At the r2SCAN level, recoil-free γ-ray resonance absorption by iridium-193 in IrLa2Zn (space group Amm2, no. 38) shows an isomer shift against Ir metal (Ir) of 1.95 mm/s.
At the r2SCAN level, recoil-free γ-ray resonance absorption by iridium-193 in CuGa3Ir (space group C2/m, no. 12) shows an isomer shift against Ir metal (Ir) of -0.44 mm/s.